Simulation summary

| compound | space group | case | functional | remark | surface energy [J/m²] |
|---|---|---|---|---|---|
| (1 3 0) KBi2CuS4 surface | Cmc21 | - | r²SCAN | - | 0.25 |
| (0001) MoSi2N4 surface | P63/mmc | - | r2SCAN+rVV10 | - | 0.23 |
| (1 0 0) LiLa3HfTiO9 surface | P21/c | - | r²SCAN | - | 1.26 |
| Mg3CdO4 | Pmn21 | (110) surface, ending in CdO over MgO | r²SCAN | - | 1.35 |
| Ba2Cu3O4Cl2 | I4/mmm | (001) surface, ending in half a plane of Cl over Ba | r²SCAN | - | 0.43 |
| Ca2Pt2In | C2/c | (101) surface | r²SCAN | - | 0.88 |
| (0001) Zn4Al surface | R-3m | film thickness 10.9 Å | vdW-DF3-opt1 | doubtful: it includes the strain energy of another functional's geometry | 0.82 |
| WMoTc2 | Fm-3m | (111) surface | r²SCAN | - | 3.02 |
| (1 0 1) Sc3Cu2Al surface | P4/mmm | film thickness 6.1 Å | HSE | doubtful: it includes the strain energy of another functional's geometry | 1.57 |
| (0 0 1) CaZnP surface | C2/m | film thickness 12.5 Å | PBEsol+D3(BJ) | doubtful: it includes the strain energy of another functional's geometry | 0.85 |
| (0 1 0) SbF3 surface | Ama2 | - | r2SCAN+rVV10 | - | 0.28 |
| Li2NiSi | F-43m | (331) surface, no spin | GGA-PBEsol | - | 1.13 |
| HgZn4Te5 | P21 | (10-1) surface | r2SCAN+rVV10 | - | 0.35 |
| (1 0 1) Zr3RuFe2 surface | P4/mmm | film thickness 9.0 Å | HISS | doubtful: it includes the strain energy of another functional's geometry | 2.17 |
| (1 1 0) CsSbCl3 surface | Pm-3m | - | r2SCAN+rVV10 | - | 0.04 |
| (0 0 1) BaAg2SiS4 surface | I-42m | - | r2SCAN+rVV10 | - | 0.52 |
| (1 0 1) Ag2InAlSe4 surface | I-4 | - | r²SCAN | - | 0.35 |
| (1 0 0) Mg2Zn3Se5 surface | I-4m2 | film thickness 8.1 Å | GGA-PBEsol | - | 0.43 |
| (1 0 0) Sc6Zr2O surface | C2/m | film thickness 5.8 Å | HSE | doubtful: it includes the strain energy of another functional's geometry | 1.40 |
| LuZn3N3 | P63/mmc | (11-28) surface | r²SCAN | - | 1.35 |
| Mn5Co6Ge | P-3m1 | (10-12) surface | r²SCAN | - | 2.20 |
| (1 0 3) ZnSnBi2 surface | I-42d | - | r2SCAN+rVV10 | - | 0.58 |
| (1 1 -1) Gd8CuGa7O24 surface | P21/c | - | r²SCAN | - | 1.50 |
| (1 2 1) BaLaAlTiO6 surface | Pmmm | - | r²SCAN | - | 1.38 |
| CrWF6 | P21/m | (10-1) surface | r2SCAN+U | - | 0.80 |
| (0 0 1) MgCdZn2O4 surface | I-42m | a half-occupied layer of Zn termination above 2 O | r²SCAN | - | 1.66 |
| (1 1 1) CuMoO4-III surface | - | - | r2SCAN+U+rVV10 | - | 0.63 |
| (1 0 0) G-phase Sc6Ni16Ge7 surface | - | - | r²SCAN | - | 1.86 |
| (1 3 0) TlSb15Br48 surface | Cm | - | r2SCAN+rVV10 | - | 0.16 |
| LaYAl2O6 | Pmn21 | (210) surface | r²SCAN | - | 1.56 |
| CuGaGeSiAs2P2 | P1 | (012) surface | r²SCAN | - | 0.88 |
| (1 0 3) CoPd2Pt2 surface | I4/mmm | a half-occupied layer of Co termination above Pt | r²SCAN | - | 1.83 |